Pt2Cu3Zn3 [Pmmm] / DFT (r2SCAN) / R at λ = 450 nm 50 % / R at λ = 550 nm 59 % / R at λ = 633 nm 69 % / R at λ = 650 nm 70 %
Ba3Cu9Zn2 [Immm] / DFT (r2SCAN) / R at λ = 450 nm 50 % / R at λ = 550 nm 57 % / R at λ = 633 nm 63 % / R at λ = 650 nm 65 %
hexagonal intermetallic La5InAl5 [P-6m2, #187] / DFT (r2SCAN) / R at λ = 450 nm 58 % / R at λ = 550 nm 58 % / R at λ = 633 nm 59 % / R at λ = 650 nm 59 %
AuGeS [Amm2] / DFT (r2SCAN) / R at λ = 450 nm 39 % / R at λ = 550 nm 33 % / R at λ = 633 nm 24 % / R at λ = 650 nm 26 %
tetragonal intermetallic IrCuZn2 [P4/mmm, #123] / DFT (r2SCAN) / R at λ = 450 nm 49 % / R at λ = 550 nm 47 % / R at λ = 633 nm 47 % / R at λ = 650 nm 48 %
NiPdGa [P4/nmm] / DFT (r2SCAN) / R at λ = 450 nm 48 % / R at λ = 550 nm 49 % / R at λ = 633 nm 55 % / R at λ = 650 nm 56 %
SrPdIn2 [Cmcm] / DFT (r2SCAN) / R at λ = 450 nm 52 % / R at λ = 550 nm 52 % / R at λ = 633 nm 51 % / R at λ = 650 nm 52 %
monoclinic intermetallic In5Sn2 [C2/m, #12] / DFT (r2SCAN) / R at λ = 450 nm 86 % / R at λ = 550 nm 85 % / R at λ = 633 nm 83 % / R at λ = 650 nm 83 %